DFT-r2SCAN predicts that barium zincate (BaZnO2) (No. 63) (at a pressure of 5 GPa) (remark: doubtful: two programs disagree under PBEsol) has a longest Ba bond length in the first coordination shell of 2.733 Å.

DFT-r2SCAN predicts that BaGa2Se4 (No. 66) (+1.5% (010) biaxial strain) has a longest Ba bond length in the first coordination shell of 3.427 Å and a lattice strain perpendicular to the (010) planes of -1.074 %.